Simulation summary

Q: What does DFT-r2SCAN give for O₆Rb₂Sr₂Te (C2/m)?
A: The distance to the next valence band is 0.11 eV.